DFT results

La3RuC3 (lanthanum ruthenium carbide) (#63)
functional: r²SCAN
unscreened plasma energy of free electrons: 1.96 eV
least unscreened plasma energy over polarisations: 1.39 eV
lowest plasmon: 12.21 eV
sunlight absorbed by an opaque piece: 55 %
daylight through a 10 nm film: 30 %
width of hyperbolic range: 0.00 eV